Computed values

## Ba2MgSi2O7 (C2/c), Al on Si's site
hybrid DFT (HSE06) results
remark: further charges may be stable
charge-state transition level (+/0) referenced to the VBM: 0.74 eV
donor ionization energy (+/0): 5.51 eV
acceptor ionization energy (0/-): 1.11 eV
charge-state transition level (0/-) under the CBM: 5.14 eV

## La-Cu-Bi compound La3Cu3Bi4 (I-43d), C_Bi defect
r²SCAN+rVV10 with HSE06 band edges results
acceptor ionization energy (0/-): 0.01 eV
charge-state transition level (0/-) under the CBM: 0.52 eV

## ZnAlPSe (R3m), Al_Zn defect
hybrid DFT (HSE06) results
remark: further charges may be stable
charge-state transition level (+/-) referenced to the VBM: 2.86 eV
charge-state transition level (+/-) under the CBM: 0.06 eV

## chalcopyrite ZnSiSb2, Si_i defect
hybrid DFT (HSE06) results
remark: further charges may be stable
charge-state transition level (2+/0) referenced to the VBM: 0.50 eV
charge-state transition level (2+/0) under the CBM: 0.68 eV
acceptor ionization energy (0/-): 0.85 eV
charge-state transition level (0/-) under the CBM: 0.32 eV
charge-state transition level (-/2-) referenced to the VBM: 0.88 eV
charge-state transition level (-/2-) under the CBM: 0.29 eV